Computed values

Within DFT (PBEsol), the copper indium tungsten oxide CuInW$_2$O$_8$ (No. 15) is found to have a shortest bond length from O to its first coordination sphere of 1.817 angstrom and a first-shell O bond distance (max.) of 2.232 angstrom.